Calculated properties

Rh₇Mo in Fm-3m, neutral Mo on the Rh site (Mo_Rh) (next to 2 Mo and 10 Rh), 32-atom supercell
functional: HSE12
DOS within ~0.4 eV of EF: 0.635 states/eV per atom

Al₃La₅Ca in P6₃/mcm
functional: r2SCAN meta-GGA
avg. Bader vol. (Ca): 17.0 Å³
avg. Bader vol. (La): 28.3 Å³
avg. Bader vol. (Al): 38.4 Å³

Al₂HgS₄ in I-4
functional: DD-r2SCANH with spin-orbit coupling
calculated electronic band gap: 3.69 eV

In₃PdMg₆ in P2₁/m
functional: r2SCAN meta-GGA
avg. Bader vol. (Mg): 8.1 Å³
avg. Bader vol. (Pd): 46.3 Å³
avg. Bader vol. (In): 38.6 Å³

silver indium sulfide in Fd-3m
functional: HSE06 hybrid DFT
enthalpy of formation: -0.46 eV atom⁻¹

SrCa2SnTe4 in P2/m
functional: r2SCAN+rVV10 and r2SCAN
hole polaron coupling constant (Froehlich alpha): 3.15
binding energy of the hole polaron: 58 meV
effective LO phonon energy ħω_LO: 18 meV

ZnHf in Pm-3m
functional: r2SCAN meta-GGA
remark: metallic, and in good metals electrons carry most of the heat
electron thermal conductivity ke at 300 K (WF law): 36 W/(m K)
bulk-to-shear modulus ratio: 2.28
speed of sound (longitudinal): 4.16 km/s
shear wave velocity: 2.19 km/s
average elastic wave velocity vm: 2.45 km/s
Debye characteristic temperature: 280 K
minimal lattice thermal conductivity (k_min): 0.70 W/(m K)

BiBa₄Sb₃O₁₀ in P1
functional: DFT (PBEsol)
static dielectric constant ε0: 27.7